First-principles data

r2SCAN+rVV10 run on FrTl4Br5 (space group No. 71) finished: average electron effective mass = 0.49 m_0
r2SCAN+rVV10 run on amorphous Si59Ba28Mg13 oxide (remark: a learned potential made the glass) finished: isochoric specific heat capacity from harmonic phonons at 100 K = 0.226 J/(g K), isochoric specific heat capacity from harmonic phonons at 150 K = 0.323 J/(g K), isochoric specific heat capacity from harmonic phonons at 200 K = 0.401 J/(g K), isochoric specific heat capacity from harmonic phonons at 250 K = 0.464 J/(g K), isochoric specific heat capacity from harmonic phonons at room temperature = 0.515 J/(g K), isochoric specific heat capacity from harmonic phonons at 400 K = 0.590 J/(g K)